DFT results

1. Be₂Si₂AsP₃ in C2, No. 5, at T = 600 K: DFT (r2SCAN) lattice thermal conductivity along the a axis within a single 100 nm grain 13 W/mK, intragranular κ_lat along the b axis (grain size 100 nm) 13 W/mK, intragranular κ_lat along the c axis (grain size 100 nm) 14 W/mK